Computed values

We ran r2SCAN on a (010)-oriented surface of CaLaMnC2 (Pnma) and found that its specific surface energy is 1.00 J m-2.
When the (120) surface of TlNi4O8 (I4/m) is calculated with r2SCAN, the specific surface energy is 1.31 J m-2.
We ran r2SCAN on the (100) surface of Ca3Pt2 (P4/mbm) and found that its specific surface energy is 0.87 J m-2.
When a (11-20)-oriented surface of BaGe7P12 (R-3) is calculated with r²SCAN+rVV10, the specific surface energy is 0.87 J m-2.